DFT results

SiWO₅ [Amm2]; DFT-PBEsol; unit-cell volume (14 atoms): 160.6 Å³
TiTaAl2 [P3m1]; DFT-PBE; volume of the conventional unit cell: 205.9 Å³; number of atoms in the cell: 12; volume per atom: 17.16 Å³
CoSiP [Pmn2₁]; DFT-PBE; unit cell volume: 78.30 Å³; number of atoms in the cell: 6
ScYH₂O₂ [P4̄m2]; DFT-r2SCAN; conventional cell volume (Z = 1): 65.94 Å³
CsNaAu2 [P4/mmm]; DFT-PBE; unit cell volume (4 atoms): 123.4 Å³
TiSTe [P6̄m2]; DFT (LDA); conventional cell volume: 126.7 Å³; number of formula units Z: 2; volume per atom: 21.12 Å³
YGa4BN6 [P3m1]; PET-MAD-S 1.6 (machine-learned potential); unit-cell volume (12 atoms): 138.0 Å³
CsZn2F5 [Fdd2]; DFT-PBE; cell volume V: 1181 Å³; number of formula units Z: 8
InHf₂C MAX phase; DFT-r2SCAN; unit-cell volume: 140.6 Å³; number of atoms in the cell: 8
InCd₂LiTe₄ [I4̄]; DFT-HSE06; conventional cell volume (16 atoms): 545.4 Å³
Bi₂TeO₆ [Cmce]; DFT-PBEsol; volume of the conventional unit cell: 482.6 Å³; number of atoms in the cell: 36
Hf4GaN2 [P63/mmc]; DFT-r2SCAN; volume of the unit cell (14 atoms): 216.3 Å³
Hf₂CaSnO₆ [Amm2]; vdW-DF; unit cell volume: 294.0 Å³; number of atoms in the cell: 20; volume per atom: 14.70 Å³
SnGeSi₄O₁₂ [C222]; rigid-ion Morse (force field); volume of the conventional unit cell (Z = 2): 568.7 Å³
CuS₂ [C2/m]; r²SCAN+rVV10; unit cell volume (Z = 6): 295.4 Å³
K6Po2Te [I4/mmm]; r²SCAN+rVV10; volume of the conventional unit cell (Z = 2): 838.1 Å³; volume per atom: 46.56 Å³